DFT results

- Zn2PN3 in #36: MS2 conventional cell volume (Z = 4) 249.4 Å³